r2SCAN+U predicts that Ba2CuMoO6 in C2 has a mean spins with what they induce (Cu) of 1 μB. r2SCAN+U predicts that CaFeO14P4V in P1 (remark: Some of its fitted couplings may be false, so none of these values can be relied on) has a mean spins with what they induce (Fe) of 5 μB and a mean spins with what they induce (V) of 2 μB. r²SCAN predicts that Rb2Os3TaO12 in R-3m (remark: With all its spins parallel, the crystal lies 36 meV per spin above this order in r2SCAN, which is far more than in the model. So its spins don't follow the model, and none of these values can be relied on) has a mean spins with what they induce (Os) of 1.84 μB. r²SCAN gives LiSr3RuO6 in R-3c a mean spins with what they induce (Ru) of 2.92 μB. r²SCAN predicts that CrMn2O6Ta in R3 has a mean spins with what they induce (Cr) of 2.93 μB. r²SCAN predicts that CoZn3 in P63/mmc (remark: With all its spins parallel, the crystal lies 67 meV per spin above this order in r2SCAN, which is far more than in the model. So its spins don't follow the model, and none of these values can be relied on) has a mean spins with what they induce (Co) of 1.36 μB. r2SCAN+U gives La3Al2CrO9 in P-3m1 a mean spins with what they induce (Cr) of 3 μB. r²SCAN predicts that VPd4Al in P4/mmm (remark: With all its spins parallel, the crystal lies 53 meV per spin above this order in r2SCAN, which is far more than in the model. So its spins don't follow the model, and none of these values can be relied on) has a mean spins with what they induce (V) of 2.25 μB. r2SCAN+U predicts that CrNbO6Ti in P4_2nm has a mean spins with what they induce (Cr) of 3 μB. r2SCAN+U predicts that CoF6Ti in R-3 has a mean spins with what they induce (Co) of 3 μB. r2SCAN+rVV10 gives CuO3S in C2/m a mean spins with what they induce (Cu) of 1 μB. r²SCAN gives CrMnN2 in P6_3/mmc (remark: With all its spins parallel, the crystal lies 98 meV per spin above this order in r2SCAN, which is far less than in the model. So its spins don't follow the model, and none of these values can be relied on) a mean spins with what they induce (Mn) of 3.88 μB and a mean spins with what they induce (Cr) of 1.3 μB. r2SCAN+U predicts that C2K2NiO6 in R-3m has a mean spins with what they induce (Ni) of 2 μB. r²SCAN predicts that Mg6MnO8V in P4/mmm has a mean spins with what they induce (Mn) of 4.85 μB and a mean spins with what they induce (V) of 2.89 μB. r²SCAN predicts that K2MnI5 in I4mm has a mean spins with what they induce (Mn) of 3.99 μB. r²SCAN predicts that PtRhF6 in P-1 has a mean spins with what they induce (Pt) of 1 μB.